First-principles data

BaWF8 [Cmcm] / DFT (r2SCAN) / V/N: 14 Å^3/atom
RbK2ZnH5 [I4/mcm] / DFT (r2SCAN) / magnitude of e²qQ/h at the K site: 2.23 MHz / highest ν_NQR(K): 1.12 MHz / main component V_zz of the EFG tensor at Zn: -1.12 ×10²¹ V/m² / η of the EFG at Zn: 0.00 / magnitude of e²qQ/h at the Zn site: 3.30 MHz / highest ν_NQR(Zn): 0.991 MHz